First-principles data

According to r2SCAN+SOC, the neutral F interstitial in In3Al2N3As2 (#8) (30-atom cell) has an electronic density of states near the Fermi level (within about 0.4 eV) of 0.070 states/eV per atom.
At the HISS level, Sr6PdZn (P-31c) shows an electronic density of states near the Fermi level (within about 0.4 eV) of 0.761 states/eV per atom.
At the DFT (PBEsol) level, Sr4Pt2AuZn (#187) shows an electronic density of states near the Fermi level (within about 0.4 eV) of 0.608 states/eV per atom.
According to HSE06+D3(BJ), C12H16Cl2AuN4O2 (#2) (at 4 GPa) (remark: doubtful: the average over energy may be far from the value at the Fermi level itself, and can even change the other way) has an electronic density of states near the Fermi level (within about 0.4 eV) of 0.060 states/eV per atom.
At the DFT (r2SCAN) level, Cu6InSi (#25) shows an electronic density of states near the Fermi level (within about 0.4 eV) of 0.277 states/eV per atom.
At the DFT (PBEsol) level, Be3Cu5S6Se2 (P3m1) shows an electronic density of states near the Fermi level (within about 0.4 eV) of 0.475 states/eV per atom, a Voigt–Reuss–Hill shear modulus of 30.19 GPa, a Young's modulus E in the Hill approximation of 81.58 GPa, a c11 of 123.5 GPa, a c12 of 67.88 GPa and a c13 of 69.11 GPa.
At the DFT (LDA) level, Zr2CrMn2Fe (#12) (remark: doubtful) shows an electronic density of states near the Fermi level (within about 0.4 eV) of 1.148 states/eV per atom, a DOS spin polarization near EF of 4.04 % and a largest atomic spin magnetic moment of 1.549 μ_B.
According to r2SCAN+SOC, P substituting for B in La3Pt9ZnB2 (P-3m1) (1 in 4) has an electronic density of states near the Fermi level (within about 0.4 eV) of 0.284 states/eV per atom.
At the MS-B86bl level, Hg at the Zn position in AuCu4Zn4 (#139) (1 in 12) shows an electronic density of states near the Fermi level (within about 0.4 eV) of 0.288 states/eV per atom.
According to DFT (r2SCAN), TaWRu4In2 (#164) (3 + 3 superlattice) has an electronic density of states near the Fermi level (within about 0.4 eV) of 0.778 states/eV per atom.
According to DFT (r2SCAN), a neutral Ge vacancy in TaCuGe (Pnma) (24-atom cell) has an electronic density of states near the Fermi level (within about 0.4 eV) of 0.339 states/eV per atom.
According to DFT (PBEsol), HfRhP (#62) has an electronic density of states near the Fermi level (within about 0.4 eV) of 0.225 states/eV per atom, a Voigt–Reuss–Hill shear modulus of 115.6 GPa, a Young's modulus E in the Hill approximation of 296.5 GPa, a polycrystalline Poisson's ratio ν (Hill average) of 0.282, a polycrystalline longitudinal sound velocity of 5.688 km/s and a transverse elastic wave velocity in the polycrystal of 3.133 km/s.
According to HSE12s, Sc3Zr3MnAs2 (#157) has an electronic density of states near the Fermi level (within about 0.4 eV) of 0.941 states/eV per atom.
According to DFT (r2SCAN), Co4InS8 (#216) has an electronic density of states near the Fermi level (within about 0.4 eV) of 0.590 states/eV per atom.
At the LAK level, VSn (#191) shows an electronic density of states near the Fermi level (within about 0.4 eV) of 0.664 states/eV per atom.
According to LDA+U, KScTe4 (#125) has an electronic density of states near the Fermi level (within about 0.4 eV) of 0.285 states/eV per atom.
At the DFT (r2SCAN) level, MgCr5Se8 (#119) shows an electronic density of states near the Fermi level (within about 0.4 eV) of 0.210 states/eV per atom, a DOS spin polarization near EF of 99.93 % and a largest atomic spin magnetic moment of 3.722 μ_B.
According to SCAN, Y2CoNiIn4 (#38) has an electronic density of states near the Fermi level (within about 0.4 eV) of 0.630 states/eV per atom.
According to DFT (r2SCAN), Pt10CdIn (#65) (+0.8% biaxial strain in the (001) plane) has an electronic density of states near the Fermi level (within about 0.4 eV) of 0.810 states/eV per atom, an energy difference ΔE with respect to the unstrained lattice of 1.201 meV per atom and an average in-plane normal stress (+ tensile, − compressive) of 1.456 GPa.
At the DFT (PBEsol) level, Be at the Al position in manganese aluminum (#221) (1 in 16) shows an electronic density of states near the Fermi level (within about 0.4 eV) of 0.923 states/eV per atom, a DOS spin polarization near EF of -74.47 %, a total spin magnetic moment of the cell of 30.23 μ_B and a largest atomic spin magnetic moment of 2.051 μ_B.
At the DFT (PBEsol) level, Au3Cd2AsO6 (#12) shows an electronic density of states near the Fermi level (within about 0.4 eV) of 0.184 states/eV per atom.
At the DFT (PBEsol) level, a neutral Zr-site vacancy in HfZr2Ti2N5 (#71) (50-atom cell) shows an electronic density of states near the Fermi level (within about 0.4 eV) of 0.359 states/eV per atom.
According to DFT (r2SCAN), TaNbZn4Tl2 (P4/mmm) (+1% biaxial strain in the (110) plane) has an electronic density of states near the Fermi level (within about 0.4 eV) of 0.267 states/eV per atom, an energy difference ΔE with respect to the unstrained lattice of 2.230 meV per atom and an average in-plane normal stress (+ tensile, − compressive) of 2.261 GPa.
At the DFT (PBEsol) level, Ag2Sn (#189) shows an electronic density of states near the Fermi level (within about 0.4 eV) of 0.305 states/eV per atom.